First-principles data

r2SCAN run on rhombohedral intermetallic TaBe3 (space group R-3m, rhombohedral) (remark: metallic, and in good metals electrons carry most of the heat) finished: ratio of bulk modulus to shear modulus = 1.13, longitudinal elastic wave velocity (v_l) = 6.68 km/s, shear wave velocity = 4.26 km/s, mean sound speed = 4.68 km/s, Debye characteristic temperature = 639 K, lower limit of lattice thermal conductivity = 1.8 W/(m K)
r2SCAN run on ZrMnGa5 (space group P4/mmm) (remark: metallic, and in good metals electrons carry most of the heat) finished: ratio of bulk modulus to shear modulus = 1.84, longitudinal elastic wave velocity (v_l) = 4.85 km/s, shear wave velocity = 2.72 km/s, mean sound speed = 3.03 km/s, Debye characteristic temperature = 353 K, lower limit of lattice thermal conductivity = 0.88 W/(m K)
r2SCAN run on trigonal tin niobium sulfide SnNb6S8 (space group P-3, trigonal) (remark: metallic, and in good metals electrons carry most of the heat) finished: ratio of bulk modulus to shear modulus = 1.64, longitudinal elastic wave velocity (v_l) = 5.76 km/s, shear wave velocity = 3.34 km/s, mean sound speed = 3.71 km/s, Debye characteristic temperature = 420 K, lower limit of lattice thermal conductivity = 1.0 W/(m K)
r2SCAN+U run on Mg2MnTeO6 (space group R3) finished: ratio of bulk modulus to shear modulus = 2.12, longitudinal elastic wave velocity (v_l) = 7.02 km/s, shear wave velocity = 3.78 km/s, mean sound speed = 4.22 km/s, Debye characteristic temperature = 564 K, lower limit of lattice thermal conductivity = 1.6 W/(m K)
r2SCAN run on hexagonal intermetallic CaCu3Al2 (space group P6/mmm, hexagonal) (remark: metallic, and in good metals electrons carry most of the heat) finished: ratio of bulk modulus to shear modulus = 1.76, longitudinal elastic wave velocity (v_l) = 5.75 km/s, shear wave velocity = 3.27 km/s, mean sound speed = 3.64 km/s, Debye characteristic temperature = 429 K, lower limit of lattice thermal conductivity = 1.1 W/(m K)
r2SCAN run on Mo6PtGe (space group Pm-3) (remark: metallic, and in good metals electrons carry most of the heat) finished: ratio of bulk modulus to shear modulus = 2.25, longitudinal elastic wave velocity (v_l) = 6.12 km/s, shear wave velocity = 3.23 km/s, mean sound speed = 3.61 km/s, Debye characteristic temperature = 434 K, lower limit of lattice thermal conductivity = 1.1 W/(m K)
r2SCAN run on Fe2NiPtN (space group P4/mmm) (remark: metallic, and in good metals electrons carry most of the heat) finished: ratio of bulk modulus to shear modulus = 3.21, longitudinal elastic wave velocity (v_l) = 5.27 km/s, shear wave velocity = 2.47 km/s, mean sound speed = 2.78 km/s, Debye characteristic temperature = 369 K, lower limit of lattice thermal conductivity = 1.1 W/(m K)
r2SCAN+U run on triclinic BiNiO(AsO4) (space group P-1, triclinic) finished: ratio of bulk modulus to shear modulus = 1.86, longitudinal elastic wave velocity (v_l) = 4.42 km/s, shear wave velocity = 2.47 km/s, mean sound speed = 2.75 km/s, Debye characteristic temperature = 347 K, lower limit of lattice thermal conductivity = 0.94 W/(m K)
r2SCAN+rVV10 run on monoclinic calcium bismuth oxide Ca4Bi2O (space group P21/m, monoclinic) finished: ratio of bulk modulus to shear modulus = 1.59, longitudinal elastic wave velocity (v_l) = 3.54 km/s, shear wave velocity = 2.07 km/s, mean sound speed = 2.29 km/s, Debye characteristic temperature = 223 K, lower limit of lattice thermal conductivity = 0.46 W/(m K)
r2SCAN run on URuSb2 (space group P4/nmm) (remark: metallic, and in good metals electrons carry most of the heat) finished: ratio of bulk modulus to shear modulus = 1.50, longitudinal elastic wave velocity (v_l) = 3.90 km/s, shear wave velocity = 2.32 km/s, mean sound speed = 2.57 km/s, Debye characteristic temperature = 269 K, lower limit of lattice thermal conductivity = 0.59 W/(m K)
r2SCAN+rVV10 run on Y2SnSe (space group I41/amd) (remark: metallic, and in good metals electrons carry most of the heat) finished: ratio of bulk modulus to shear modulus = 1.61, longitudinal elastic wave velocity (v_l) = 4.62 km/s, shear wave velocity = 2.69 km/s, mean sound speed = 2.99 km/s, Debye characteristic temperature = 297 K, lower limit of lattice thermal conductivity = 0.62 W/(m K)
r2SCAN run on monoclinic yttrium hafnium zirconium nitride Y2HfZrN4 (space group P2/m, monoclinic) (remark: metallic, and in good metals electrons carry most of the heat) finished: ratio of bulk modulus to shear modulus = 1.37, longitudinal elastic wave velocity (v_l) = 7.34 km/s, shear wave velocity = 4.46 km/s, mean sound speed = 4.93 km/s, Debye characteristic temperature = 624 K, lower limit of lattice thermal conductivity = 1.6 W/(m K)